Computed values

* NaAc₂FeS₆ (space group Fm3̄m): r2SCAN unit cell volume (40 atoms) 867.7 Å³, volume per atom 21.69 Å³
* Ti₄CoCu₃ (space group Pmm2): r2SCAN unit cell volume (8 atoms) 111.1 Å³, volume per atom 13.89 Å³
* Ti₂ZrMoC₄ (space group C2/m): PBE unit cell volume 173.8 Å³, number of formula units Z 2
* Ag2GaAlO4 (space group P-3m1): PBE unit cell volume 95.47 Å³, number of formula units Z 1
* MgSb₂Te₄ (space group R3̄m): HSE06+D3 unit cell volume (hexagonal axes) 606.7 Å³, number of formula units Z 3
* rocksalt NdS: PBE unit cell volume (Z = 4) 190.8 Å³, volume per atom 23.85 Å³
* LaIr₂ (space group Fd3̄m): optB86b-vdW unit cell volume 454.6 Å³, number of atoms in the cell 24, volume per atom 18.94 Å³
* Cu₄Si₂S₄TeSe (space group Cm): SevenNet-0 (machine-learned potential) unit cell volume 475.5 Å³, number of formula units Z 2